DFT results

## trigonal Hg2SeTe (space group P3m1, trigonal)
RPBE results
volume of the conventional unit cell: 141.4 Å³
number of atoms in the cell: 4

## hexagonal YNbN2 (space group P6_3/mmc, hexagonal)
PBE results
volume of the conventional unit cell (8 atoms): 98.00 Å³
volume per atom: 12.25 Å³